Computed values

crystal  symmetry  case  theory  mean isomer shift against Ir metal [mm/s]
Ti$_2$CrIr$_2$CuAl$_2$  P-4m2  193Ir nuclear gamma resonance (NGR) spectrum  r2SCAN  1.08
Zr$_6$Ir$_5$Pd  P2/m  193Ir nuclear gamma resonance (NGR) spectrum  r2SCAN  1.63